Simulation summary

crystal & symmetry & theory & cell volume V (10 atoms) [Å³] & volume per atom [Å³] \\
\hline
MnGa4 & No. 229 & MACE-MPA-0 (machine-learned potential) & 179.0 & 17.90 \\